Calculated properties

MoSi2-type Hf₂Cu / DFT-r2SCAN / volume of the unit cell 111.2 Å³ / number of atoms in the cell 6 / volume per atom 18.53 Å³
CaRhIrAs₂ (space group I-4m2) / DFT-r2SCAN / unit cell volume (10 atoms) 187.9 Å³ / volume per atom 18.79 Å³
KCrS2 (space group Fd-3m) / DFT-r2SCAN / cell volume (64 atoms) 1290 Å³ / volume per atom 20.15 Å³
Sc₄Zr₂In₂ON (space group I4/mmm) / optB86b-vdW / unit-cell volume (20 atoms) 351.4 Å³
PbHfSiO₅ (space group C2/c) / MACE-MPA-0 (machine-learned potential) / unit cell volume (Z = 4) 450.0 Å³
CdHfO₃ (space group R-3) / DFT-PBEsol / unit cell volume (hexagonal axes) 390.7 Å³ / number of atoms in the cell 30
ScTi₆Ru₇ (space group R-3) / DFT-r2SCAN / unit cell volume (hexagonal axes, 42 atoms) 615.7 Å³ / volume per atom 14.66 Å³
CsNiF₃ (space group Pm-3m) / DFT-HSE06 / cell volume (5 atoms) 74.25 Å³
CaCu₆Ge₂ (space group P4/mmm) / DFT-r2SCAN / unit cell volume (9 atoms) 132.5 Å³ / volume per atom 14.72 Å³
Ta2Mo (space group P-3m1) / BEEF-vdW / cell volume V (6 atoms) 104.4 Å³ / volume per atom 17.39 Å³
KAuSb (space group P6₃/mmc) / DFT-r2SCAN / unit cell volume (Z = 2) 192.1 Å³
Sc₄GeO₈ (space group C2/m) / SevenNet-l3i5 (machine-learned potential) / volume of the conventional unit cell (Z = 2) 321.6 Å³